DFT results

According to HSE06 hybrid DFT, CaYS2 in P4/mmm has a cell volume (Z = 1) of 86.53 Å³.